Computed values

Q: What does r2SCAN+rVV10 give for glassy ZnGeWOx (Zn:Ge:W = 71:15:14) (remark: a learned potential made the glass)?
A: The harmonic specific heat at 500 K is 0.511 J/(g K) and the harmonic specific heat at 600 K is 0.527 J/(g K).

Q: What does r2SCAN+rVV10 give for I4̄2d ZnSnAs₂(101) with an Imma Zn₂SnO₄(001) [spinel (100)] overlayer?
A: The work of interfacial separation is 0.964 J/m² and the shortest film–substrate distance is 1.85 Å.

Task: estimate the r2SCAN+rVV10 result for the (100) surface of Ba2LaGeSe5 (Cmc21) (ending in Ba2LaGeSe5 over Ba2LaGeSe5).
Answer: change in distance of the outermost Ba atoms from the slab midplane on relaxation -0.26 Å, change in distance of the outermost La atoms from the slab midplane on relaxation -0.16 Å and change in distance of the outermost Ge atoms from the slab midplane on relaxation -0.11 Å

Q: What does r2SCAN meta-GGA give for CuAsS₂ (R3̄)?
A: The VBM-referenced center of mass of the occupied S 3p partial DOS is -3.83 eV.